Calculated properties

Formula, Space group, Method, Result
Br2 I1 Tl3, P-6m2, PET-OMAD-S (machine-learned potential), conventional cell volume 221.4 Å³; number of formula units Z 1
SrGa2Al2, I4/mmm, DFT-r2SCAN, cell volume 209.5 Å³; number of formula units Z 2
ordered Zr₀.₅Hf₀.₅Si, P2₁/m, DFT-PBEsol, conventional cell volume 136.0 Å³; number of atoms in the cell 8; volume per atom 17.00 Å³
Hf2 K1 O6 Sc1, P4/mmm, MACE-MPA-0 (machine-learned potential), unit cell volume 134.9 Å³; number of formula units Z 1
Eu, P6₃/mmc, DFT-HSE06, volume of the conventional unit cell 102.3 Å³; number of atoms in the cell 2; volume per atom 51.14 Å³
PbFBr, P4/nmm, PET-OMAD-S (machine-learned potential), cell volume 130.2 Å³; number of formula units Z 2
B3 Ir2, P6₃/mmc, DFT-HSE06, volume of the conventional unit cell (10 atoms) 100.2 Å³
MgIr2In2, Immm, DFT-r2SCAN, unit-cell volume (10 atoms) 181.4 Å³